compound & space group & theory & result \\
\hline
BeCu$_{3}$O$_{4}$ & P$\bar{4}$3m & AM05 & conventional cell volume (8 atoms) 78.82 Å³; volume per atom 9.853 Å³ \\
Ag$_{4}$Au$_{4}$In & C2/m & r²SCAN & volume of the conventional unit cell (Z = 2) 320.6 Å³ \\
ordered Sc$_{0.5}$Al$_{0.5}$N & P3m1 & MACE-MPA-0 (machine-learned potential) & unit cell volume (4 atoms) 49.73 Å³ \\
InAl$_{4}$P$_{5}$ & R3m & GGA-PBEsol & unit cell volume (hexagonal axes) 650.4 Å³; number of formula units Z 3 \\
Hf$_{2}$VB$_{6}$ & P6/mmm & r²SCAN & unit cell volume 83.21 Å³; number of formula units Z 1; volume per atom 9.245 Å³ \\
cubic LaTiO3 & Pm-3m & LDA & unit cell volume (5 atoms) 58.22 Å³ \\
NbMo2 & I4/mmm & GGA-PBE & unit cell volume 99.04 Å³; number of atoms in the cell 6 \\
VGe2 & P6222 & MACE-MPA-0 (machine-learned potential) & cell volume 131.8 Å³; number of formula units Z 3 \\